Calculated properties

At the r2SCAN meta-GGA level, Al2Fe5 [R-3m] shows a DOS at the Fermi level of 0.73 per eV per atom.
According to r²SCAN+D3(BJ), sulphur (S) [C2/c] (+4.5% shear strain between [010] and [001]) has a hole conductivity effective mass (directional harmonic mean) of 0.454 m_0, an E(ε) − E(0) of 1.845 meV atom⁻¹ and a τ of 0.533 GPa.
At the r2SCAN meta-GGA level, KCuTiSe3 [P21/m] shows a mean Bader basin volume V_Bader of K of 21.4 Å³, a mean Bader basin volume V_Bader of Cu of 13.2 Å³, a mean Bader basin volume V_Bader of Ti of 9.8 Å³ and a mean Bader basin volume V_Bader of Se of 31.8 Å³.
According to r²SCAN with HSE06 band edges, Ta on Zr's site in monoclinic ZrO2 [P21/c] (remark: further charges may be stable) has a (0/+) thermodynamic transition level below the conduction band edge of 0.90 eV.
According to r²SCAN+rVV10, Fm-3m ZrB12(110) on Fd-3m Gd2Sn2O7(110) has a shortest distance across the interface of 1.36 Å and an interfacial dipole energy of 0.237 eV.
At the r²SCAN+rVV10 level, Se4SnTa [C2/c] shows a DOS at the Fermi level (SOC included) of 0.20 per eV per atom.
At the r²SCAN+rVV10 level, cubic TiIr3(100) grown on stannite Cu2CdSnTe4(001) (remark: this method failed a lab check: work of separation) shows a work per unit area to separate the interface into two free surfaces of 2.81 J m⁻².
According to r²SCAN+rVV10, BrF2Tl [C2/m] has an atomic volume of 21.0 Å³ per atom.